Simulation summary

Formula; Space group; Functional; Result
Zr3FeIr2; Cmmm; r2SCAN meta-GGA; "E above hull 78 meV per atom; atomization energy per atom 6.65 eV atom⁻¹; DOS at the Fermi level 0.65 per eV per atom; bare electronic specific heat coefficient γ 9.18 mJ/(mol K²); D_calc 11.33 g/cc; formation energy per atom including spin-orbit coupling -0.646 eV atom⁻¹"
cubic NbSi; P213; r2SCAN meta-GGA; "E above hull 177 meV per atom; atomization energy per atom 6.02 eV atom⁻¹; DOS at the Fermi level 0.41 per eV per atom; bare electronic specific heat coefficient γ 1.92 mJ/(mol K²); D_calc 6.26 g/cc"
Nb3CoN; Cmcm; r2SCAN meta-GGA; "E above hull 52 meV per atom; atomization energy per atom 6.39 eV atom⁻¹; DOS at the Fermi level 0.72 per eV per atom; bare electronic specific heat coefficient γ 8.50 mJ/(mol K²); D_calc 8.39 g/cc"
orthorhombic Sr3PdAu2; Cmmm; r2SCAN meta-GGA; "E above hull 66 meV per atom; atomization energy per atom 3.42 eV atom⁻¹; DOS at the Fermi level 0.54 per eV per atom; bare electronic specific heat coefficient γ 7.68 mJ/(mol K²); D_calc 7.87 g/cc; formation energy per atom including spin-orbit coupling -0.690 eV atom⁻¹"
hexagonal Zn3GaAl; P63mc; r2SCAN meta-GGA; "E above hull 61 meV per atom; atomization energy per atom 2.11 eV atom⁻¹; DOS at the Fermi level 0.29 per eV per atom; bare electronic specific heat coefficient γ 3.35 mJ/(mol K²); D_calc 6.35 g/cc"
tetragonal WPd6Al; P4/mmm; r2SCAN meta-GGA; "E above hull 73 meV per atom; atomization energy per atom 4.82 eV atom⁻¹; DOS at the Fermi level 0.53 per eV per atom; bare electronic specific heat coefficient γ 10.00 mJ/(mol K²); D_calc 12 g/cc; formation energy per atom including spin-orbit coupling -0.298 eV atom⁻¹"
monoclinic Sr2PtCu; P21/m; r2SCAN meta-GGA; "E above hull 2 meV per atom; atomization energy per atom 3.83 eV atom⁻¹; DOS at the Fermi level 0.36 per eV per atom; bare electronic specific heat coefficient γ 3.40 mJ/(mol K²); D_calc 6.65 g/cc; formation energy per atom including spin-orbit coupling -0.511 eV atom⁻¹"
monoclinic Ba6AsS3Br2; C2/m; r2SCAN+rVV10; "E above hull 4 meV per atom; atomization energy per atom 4.57 eV atom⁻¹; DOS at the Fermi level 0.24 per eV per atom; bare electronic specific heat coefficient γ 6.8 mJ/(mol K²); D_calc 4.65 g/cc"